Q: What does r2SCAN meta-GGA give for Co4 Ge2 Hf3 Si2 in Immm?
A: The G is 115 GPa, the modulus of elasticity in tension is 284 GPa, the negative ratio of transverse to axial strain is 0.24, the D_calc is 10.4 g/cm³, the bulk modulus (K) is 180 GPa and the universal elastic anisotropy index is 0.15.

Q: What does r²SCAN+rVV10 give for Cl7 Cs2 K1 Sr2 in I4/mmm?
A: The distance between the nearest strontium and chlorine atoms is 2.80 angstrom, the distance between the nearest cesium and chlorine atoms is 3.36 angstrom and the distance between the nearest potassium and chlorine atoms is 3.84 angstrom.

Q: What does r²SCAN+rVV10 with HSE06 band edges give for Bi1 In1 Se3 in R3m?
A: The Fermi-level limit for hole doping measured upward from the top of the valence band is 0.00 eV and the n-type doping limit below the CBM is 0.13 eV.

Task: estimate the r²SCAN+U result for K1 O10 V4 in Cmcm.
Answer: Im ε_inter at ħω = 3 eV 0.79 and Im ε_inter at ħω = 5 eV 4.9

Task: estimate the MS0 result for Sc2GaAlN4 in C2/m (at 8 GPa).
Answer: computed electronic band gap 1.67 eV

Q: What does optB88-vdW give for a neutral vacancy on the gallium sublattice (site 1 of 2) in Ga3 In1 N4 in Pmm2 (32-atom simulation cell, with respect to the elemental phases) (remark: doubtful: it includes the strain energy of another functional's geometry)?
A: The ΔEf is 7.18 eV.

Q: What does r²SCAN+rVV10 with HSE06 band edges give for I on Se's site in beta-GaSe in P63/mmc (in the growth that favours it most)?
A: The defect formation energy of the +1 charge state for EF at the valence band edge is 0.47 eV, the defect formation energy of the 0 charge state for EF at the valence band edge is 1.79 eV and the defect formation energy of the -1 charge state for EF at the valence band edge is 3.12 eV.

Q: What does r2SCAN meta-GGA give for Ba2 Hf1 O6 Pt1 in Fm-3m?
A: The Ba phonon band center is 113 1/cm, the Pt phonon band center is 203 1/cm, the Hf phonon band center is 166 1/cm and the O phonon band center is 412 1/cm.

Task: estimate the r2SCAN meta-GGA result for Ca3 Ni8 Zn1 in R3m.
Answer: electric field gradient Vzz at Zn -0.33 ×10²¹ V/m², asymmetry parameter of the electric field gradient at Zn 0.00, magnitude of e²qQ/h at the Zn site 0.971 MHz and highest NQR transition frequency for Zn 0.291 MHz

Q: What does r²SCAN+rVV10 give for RaAc2MnS5 in I4/mcm?
A: The ab-plane effective electron mass is 0.47 m_e and the me*[001] is 0.88 m_e.

Q: What does r2SCAN meta-GGA give for O-form diphosphorus pentoxide?
A: The B0 is 43 GPa.
When P2O5 (amorphous) is measured, the bulk modulus is 25.3 GPa.

Task: estimate the r²SCAN+rVV10 result for Ag1 Ba3 Pu1 S6 in R-3c.
Answer: absolute value of the spin moment μS at the Pu site (SOC included) 3.17 Bohr magnetons

Q: What does r²SCAN+rVV10 with HSE06 band edges give for NaMgF3(010) grown on SrTiO3(100)?
A: The valence band discontinuity ΔEv (positive if higher in NaMgF3) is -4.21 eV and the conduction band discontinuity ΔEc (positive if higher in NaMgF3) is 2.06 eV.

Task: estimate the r²SCAN+rVV10 with HSE06 band edges result for a vacancy on the calcium sublattice in calcium tartrate (C4H4CaO6) in C2/c (reservoirs: phases into which the host would decompose) (remark: further charges may be stable).
Answer: defect formation energy at mid-gap 2.60 eV

Q: What does r2SCAN meta-GGA give for Au2 Rh1 Sr3 in Pnma?
A: The distance between the nearest rhodium and gold atoms is 2.69 angstrom and the distance between the nearest strontium and rhodium atoms is 3.03 angstrom.

Q: What does PET-OMat-S (machine-learned potential) give for K2PdSe2 in Immm?
A: The V/N is 28.0 Å^3/atom.